At the r²SCAN with HSE06 band edges level, a Zn-on-Ga substitution (Zn_Ga) in GaF₃ (R3̄c) (remark: further charges may be stable) shows a free-to-bound emission linewidth at 300 K (electron capture in charge state 0) of 0.82 eV.
According to r²SCAN with HSE06 band edges, a native Ga interstitial (Gaᵢ) in GaNbO₄ (C2/m) (remark: further charges may be stable) has a photoluminescence linewidth at 300 K for recombination of a valence-band hole with the defect in charge state -1 of 0.48 eV.
At the DD-RSH-CAM level, Sb on Ge's site in MgGeAs2 (I-42d) shows a photoluminescence linewidth at 300 K for recombination of a valence-band hole with the defect in charge state 0 of 0.30 eV.
According to r²SCAN with HSE06 band edges, a C-on-O substitution (C_O) in 2H delafossite YCuO₂ (remark: further charges may be stable) has a photoluminescence linewidth at 300 K for recombination of a valence-band hole with the defect in charge state -1 of 0.44 eV.
According to r²SCAN with HSE06 band edges, a Ti-on-Al substitution (Ti_Al) in Rh2O3(II)-type Al₂O₃ has a photoluminescence linewidth at 300 K for recombination of a valence-band hole with the defect in charge state 0 of 0.75 eV.
At the HSE level, a C-on-Al substitution (C_Al) in 2H-AlN shows a photoluminescence linewidth at 300 K for recombination of a valence-band hole with the defect in charge state 0 of 0.81 eV.
At the r²SCAN with HSE06 band edges level, a vacancy on the Te sublattice (V_Te) in double perovskite Ba₂CaTeO₆ (remark: further charges may be stable) shows a free-to-bound emission linewidth at 300 K (electron capture in charge state -1) of 0.57 eV.
At the r²SCAN+rVV10 with HSE06 band edges level, a vacancy on the Ga sublattice (V_Ga) in K₆Na₃GaSb₄ (P6₃/mmc) (remark: further charges may be stable) shows a photoluminescence linewidth at 300 K for recombination of a valence-band hole with the defect in charge state -1 of 0.36 eV.